Simulation summary

Crystal & Space group & Method & Result \\
\hline
VAu$_3$ & No. 129 & PBEsol & cell volume 128.8 Å³; number of formula units Z 2; volume per atom 16.10 Å³ \\
CaZn$_2$Si$_2$ & No. 139 & HSE06 & cell volume (Z = 2) 183.0 Å³; volume per atom 18.30 Å³ \\
Sc4Au4Te7Se & R3m & PBEsol & cell volume (hexagonal axes) 1259 Å³; number of formula units Z 3 \\
La2Rh4SnAs3 & P-4m2 & r2SCAN & cell volume (10 atoms) 192.7 Å³ \\
WRuCu$_2$ & No. 119 & HSE12s & cell volume (8 atoms) 104.1 Å³; volume per atom 13.01 Å³ \\
KCu$_2$VSe$_4$ & No. 40 & r2SCAN & cell volume (32 atoms) 793.9 Å³ \\
W$_2$Mn$_4$GeSi & No. 123 & HSE06 & cell volume (8 atoms) 97.16 Å³ \\
SrAg$_2$Sn$_2$ & No. 139 & r2SCAN & cell volume (10 atoms) 258.2 Å³; volume per atom 25.82 Å³ \\
rock-salt PbSe & Fm-3m & r2SCAN+rVV10 & cell volume 231.5 Å³; number of atoms in the cell 8 \\
Ca$_2$Au$_{10}$AlGa & No. 115 & SevenNet-0 (machine-learned potential) & cell volume 275.8 Å³; number of atoms in the cell 14 \\
FePd$_4$Pt$_4$ & No. 12 & EAM (force field) & cell volume (18 atoms) 258.3 Å³ \\
AgInMn$_2$O$_6$ & No. 15 & PBE+U & cell volume 502.0 Å³; number of atoms in the cell 40 \\
ZrPd & P4/nmm & PET-MAD-S 1.6 (machine-learned potential) & cell volume (Z = 2) 75.69 Å³ \\
ZrTa$_5$Pd$_2$Zn$_4$ & No. 139 & PET-MAD-S 1.6 (machine-learned potential) & cell volume 394.0 Å³; number of formula units Z 2 \\
MnPd$_2$Li & No. 225 & MACE-MPA-0 (machine-learned potential) & cell volume 229.8 Å³; number of formula units Z 4 \\
Ba$_2$AgO$_2$F & No. 166 & r2SCAN & cell volume (hexagonal axes, 18 atoms) 405.4 Å³; volume per atom 22.52 Å³ \\
SiTeSe & No. 24 & r2SCAN+rVV10 & cell volume 353.8 Å³; number of formula units Z 4; volume per atom 29.48 Å³ \\
Ba$_5$Gd$_8$Co$_4$O$_{21}$ & No. 87 & r2SCAN+U & cell volume (76 atoms) 1113 Å³; volume per atom 14.65 Å³ \\
PtAg & No. 194 & PBEsol & cell volume 62.53 Å³; number of formula units Z 2 \\
Cr$_{22}$VReO$_{72}$ & No. 8 & r2SCAN+rVV10 & cell volume (Z = 2) 2640 Å³ \\
B$_4$N$_3$P & No. 44 & PET-OMAD-S+D3(BJ) (machine-learned potential) & cell volume 167.1 Å³; number of formula units Z 2 \\
Ag$_2$PbSeTe$_2$ & No. 36 & PBEsol & cell volume (24 atoms) 757.9 Å³ \\
TaZrC$_2$ & No. 174 & SCAN & cell volume (12 atoms) 161.0 Å³; volume per atom 13.42 Å³ \\
monoclinic Al8GaInAs4P6 & Pm, No. 6 & r2SCAN & cell volume (20 atoms) 437.5 Å³ \\